Crystal	Space group	Theory	Lowest zone-centre optic mode frequency (negative when imaginary) [cm⁻¹]
seleninyl difluoride	P1	PET-OMat-S+D3(BJ) (machine-learned potential)	93.68